First-principles data

According to r2SCAN, wurtz-stannite Cu2MgSiSe4 has a VBM shift per unit temperature at room temperature excluding lattice expansion of 0.02 meV/K, a zero-point renormalization of the valence band maximum at fixed lattice parameters of 23 meV and a fixed-lattice ΔE_VBM(300 K) of 22 meV.
At the r2SCAN level, Sr2MgGe2O7 in #113 shows a VBM shift per unit temperature at room temperature excluding lattice expansion of 0.82 meV/K, a zero-point renormalization of the valence band maximum at fixed lattice parameters of 517 meV and a fixed-lattice ΔE_VBM(300 K) of 681 meV.
At the r2SCAN level, La2ZnPtO6 in P21/c shows a VBM shift per unit temperature at room temperature excluding lattice expansion of 0.21 meV/K, a zero-point renormalization of the valence band maximum at fixed lattice parameters of 157 meV and a fixed-lattice ΔE_VBM(300 K) of 188 meV.
At the r2SCAN level, high-pressure clinoenstatite (MgSiO3) shows a temperature coefficient of the conduction band edge at room temperature (fixed lattice) of -0.31 meV/K, a zero-point shift ΔE_CBM excluding lattice expansion of -255 meV and a conduction band edge shift at room temperature (fixed lattice) of -299 meV.
At the r2SCAN level, CuMg2GaSe4 in #121 shows a VBM shift per unit temperature at room temperature excluding lattice expansion of 0.17 meV/K, a zero-point renormalization of the valence band maximum at fixed lattice parameters of 44 meV and a fixed-lattice ΔE_VBM(300 K) of 77 meV.